First-principles data

3C-SiC (100) with a TiPt8 overlayer by r2SCAN => interface energy 0.70 J/m²
Si (110) with a TaSi2 overlayer, with Pd segregation by r2SCAN => interface energy 1.21 J/m²
Si (100) with a NiSi2 overlayer, with Ge segregation by r2SCAN => interface energy 0.51 J/m²
InAlP2 (001) with a Sr overlayer by r2SCAN => interface energy -2.17 J/m²
O-terminated diamond (100) with a Hf3Si2 overlayer by r2SCAN => interface energy -5.30 J/m²
AlGaN2 (000-1) with an YSn3 overlayer by r2SCAN => interface energy 0.43 J/m²
Si (100) with a Sc3Si5 overlayer, with Ga segregation by r2SCAN => interface energy 0.83 J/m²
In2AsP (001) with a TiPt8 overlayer by r2SCAN => interface energy 0.12 J/m²
Si (110) with a VRh3 overlayer by r2SCAN => interface energy -1.19 J/m²
GaN (000-1) with a ScPd3 overlayer by r2SCAN => interface energy 0.95 J/m²
Si (100) with a LaRu2 overlayer by r2SCAN => interface energy -0.97 J/m²
O-terminated diamond (111) with a V2AlC overlayer by r2SCAN => interface energy -5.78 J/m²
CdTe (001) with a WGe2 overlayer by r2SCAN => interface energy 1.28 J/m²
ZnO (000-1) with a ScPd overlayer by r2SCAN => interface energy -4.24 J/m²
6H-SiC (0001) with an AuGa2 overlayer by r2SCAN => interface energy 1.59 J/m²
YGa6 on Ge(110) by r2SCAN => interface energy 0.26 J/m²
NiGe on InP(001) by r2SCAN => interface energy 0.96 J/m²
InAlAs2 (001) with a NiP overlayer by r2SCAN => interface energy 1.14 J/m²
Si (111) with a TiRh3 overlayer by r2SCAN => interface energy -2.31 J/m²
Si (111) with a Rh2Si overlayer by r2SCAN => interface energy 0.29 J/m²
GaP (100) with a TaSi2 overlayer by r2SCAN => interface energy 1.54 J/m²
ZrIr3 on GaSb(001) by r2SCAN => interface energy 0.90 J/m²
Si (111) with a NiSi2 overlayer, with Al segregation by r2SCAN => interface energy 0.09 J/m²
AlGaAs2 (001) with a RhGa overlayer by r2SCAN => interface energy 0.87 J/m²
SiGe (100) with a ZrCu5 overlayer by r2SCAN => interface energy 0.26 J/m²
AlGaSb2 (001) with a HfGe overlayer by r2SCAN => interface energy 0.87 J/m²
SiGe (110) with an YZn12 overlayer by r2SCAN => interface energy 0.84 J/m²
AlGaAs2 (110) with a LaOs2 overlayer by r2SCAN => interface energy -1.03 J/m²
Ge (111) with a Pt7Cu overlayer by r2SCAN => interface energy -1.25 J/m²
β-Ga2O3 (-201) with a WSi2 overlayer by r2SCAN => interface energy 0.51 J/m²
β-Ga2O3 (100) with a Co2Si overlayer by r2SCAN => interface energy 2.22 J/m²
AlGaN2 (10-10) with a WB2 overlayer by r2SCAN => interface energy 2.04 J/m²